DFT results

[PET-MAD, on structures that it relaxed and DFT didn't] NaLa2Cu3P3 (0001) surface (P6_3/mmc) (remark: on the Na side of (0001), nearest to Na and P): activation energy for dissociative chemisorption of H2(g) (ML potential energies and geometries) = 0.86 eV, transition-state energy ETS for dissociative adsorption of H2 (ML force field for both relaxation and energies) = 0.86 eV, MLIP energy of adjacent coadsorbed H2 fragments (MLIP-relaxed structures) = 0.82 eV
[PET-MAD (on structures that it relaxed, not DFT)] ZrVGe (001) surface (I4/mmm): activation energy for dissociative chemisorption of H2(g) (ML potential energies and geometries) = 0.47 eV, MLIP activation barrier Ea for dissociation of adsorbed H2 at MLIP-optimized geometries = 0.63 eV
[PET-MAD (on structures that it relaxed, not DFT)] Ni4SiP (120) surface (Pmn2_1): activation energy for dissociative chemisorption of H2(g) (ML potential energies and geometries) = 0.00 eV, MLIP activation barrier Ea for dissociation of adsorbed H2 at MLIP-optimized geometries = 0.07 eV